Calculated properties

HSE06 hybrid DFT predicts that interstitial Ru in amorphous HfSiO4 (remark: this method missed its lab check; a learned potential made the glass; often inside a band) has a standard deviation of the vertical +2 → +3 trap level above the valence band edge, taken over sites of 0.68 eV. r2SCAN+rVV10 gives La2CuInSe4 [Cmcm] a ΔE(VB1–VB2) of 0.00 eV. r2SCAN meta-GGA predicts that the CaZnSbF(100) surface [P4/nmm] (top layer CaZnSbF, then CaZnSbF, from the bulk band edges) has a conduction band minimum below the vacuum level of 3.1 eV. r2SCAN + spin-orbit coupling gives CaZn2N2 [P-3m1] a conductivity-to-relaxation-time ratio (undoped, a direction, 600 K) of 8.5e-05 ×10¹⁸ per Ω m s, a conductivity-to-relaxation-time ratio (undoped, a direction, 900 K) of 0.0060 ×10¹⁸ per Ω m s, an intrinsic σ/τ along c at 600 K of 7.5e-05 ×10¹⁸ per Ω m s and an intrinsic σ/τ along c at 900 K of 0.0055 ×10¹⁸ per Ω m s. HSE06 hybrid DFT predicts that CrTiGeO6 [P42nm] has a calculated VBM–CBM gap of 1.9 eV. PET-OMat-S (machine-learned potential) predicts that BaSrBiVO6 [R3] (on the lattice of BaSrBiSbO6) has a softest optical mode frequency at q = 0 (negative if unstable) of 88.49 1/cm. r2SCAN+rVV10 gives FrCeTe2 [R-3m] a maximum sphere-projected spin moment of 1.05 μ_B. GLLB-SC gives CsInTe2 [C2/c] (r2SCAN+rVV10 optimized structure) a calculated VBM–CBM gap of 2.8 eV. Measurements on CsInTe2 (I4/mcm) find a band gap of 2.16 eV.